Task: estimate the r2SCAN+rVV10 with HSE06 band edges result for Pm-3n Nb3Te(110) on R-3m NaInSe2(01-12) (remark: this method failed a lab check: a barrier's change between two metals on one substrate).
Answer: Schottky barrier to the conduction band 0.400 eV and Schottky barrier to the valence band 1.38 eV

Task: estimate the DFT-r2SCAN result for cubic LiNbOsGe (space group F-43m).
Answer: mean Bader charge on lithium atoms 0.84 e, mean Bader charge on niobium atoms 1.08 e, mean Bader charge on osmium atoms -1.56 e and mean Bader charge on germanium atoms -0.36 e

Q: What does r2SCAN+U give for monoclinic LiMn3(HPO4)2(PO4) (space group C2/c)?
A: The absolute value of the nuclear quadrupole coupling constant of hydrogen is 0.080 MHz and the highest nuclear quadrupole resonance frequency of hydrogen is 0.068 MHz.

Task: estimate the SevenNet-0 (machine-learned potential) result for trigonal PbRuTeO6 (space group P312) (+2% (0001) biaxial strain).
Answer: lowest optical-branch frequency at the BZ center (negative for an imaginary mode) 68.09 cm⁻¹